formula	symmetry	functional	result
hcp Fe	P6_3/mmc	optB88-vdW	volume of the conventional unit cell 20.30 Å³; number of atoms in the cell 2
LiH2PO4·H2O	P1	r2SCAN+D4	cell volume V (Z = 2) 193.6 Å³
rock-salt YbSe	-	vdW-DF2	unit cell volume 220.7 Å³; number of formula units Z 4
ScPd2Ga4	R-3m	DFT-PBEsol	unit-cell volume (hexagonal axes, Z = 3) 344.0 Å³
double perovskite Cs2NaVCl6	Fm-3m	DFT-PBE	unit cell volume (40 atoms) 1159 Å³; volume per atom 28.98 Å³
Cd4TeS3	P-43m	SCAN+rVV10	unit cell volume 217.8 Å³; number of formula units Z 1
CdZrZnSn	Pmmm	DFT (r2SCAN)	volume of the conventional unit cell (4 atoms) 79.32 Å³; volume per atom 19.83 Å³
ScRu2Si2	I4/mmm	DFT (r2SCAN)	conventional cell volume 156.7 Å³; number of atoms in the cell 10; volume per atom 15.67 Å³
Cs2HgMnBr6	Fm-3m	r2SCAN+U+rVV10	volume of the unit cell 1300 Å³; number of formula units Z 4
DyNiPtO4	C2/c	r2SCAN+U	unit-cell volume (28 atoms) 318.4 Å³; volume per atom 11.37 Å³
Fe5GaAl2	P4/mmm	DFT (r2SCAN)	volume of the unit cell 100.6 Å³; number of atoms in the cell 8
B5N3P2	Imm2	PBEsol+SOC	unit cell volume 158.5 Å³; number of atoms in the cell 20